{"formula": "hexagonal AuSn(10-10) deposited on monoclinic SrNb₂O₆(101)", "xc": "r2SCAN+rVV10", "remark": "this method failed a lab check: work of separation", "work of separation W_sep [J m-2]": 0.46}
{"formula": "tetragonal AgYTe₂(001) deposited on t-HfO₂(001)", "xc": "r2SCAN+rVV10", "work of separation W_sep [J m-2]": 0.68, "minimum atom–atom distance between film and substrate [Å]": 2.28, "interface dipole (ID) [eV]": -0.02}
{"formula": "cubic AgBr(100) deposited on tetragonal SrS₂(112)", "xc": "r2SCAN+rVV10", "work of separation W_sep [J m-2]": 0.72, "minimum atom–atom distance between film and substrate [Å]": 2.56, "interface dipole (ID) [eV]": 0.82}
{"formula": "orthorhombic ScGe₂(010) deposited on trigonal CaMg₂N₂(10-11), lattice match 3", "xc": "r2SCAN+rVV10", "remark": "this method failed a lab check: work of separation", "work of separation W_sep [J m-2]": 1.22}